| Compound | Symmetry | Functional | Remark | Result |
|---|---|---|---|---|
| AgMnInTe3 | P1, #1 | DFT-HSE06 | - | total spin moment 0.00 μB/formula unit |
| Mo2Mn3Si | R-3m, #166 | DFT-r2SCAN | other calculations of this phase find no net moment | magnetic moment 5.09 μB/formula unit |
| FeCoB2 | Pmc21, #26 | vdW-DF-C09 | other calculations of this phase find no net moment | magnetic moment 1.02 μB/formula unit |
| GdMg2Cu9 | P63/mmc, #194 | DFT-r2SCAN | the magnetic order is undecided | total spin moment 0.00 μB per formula unit |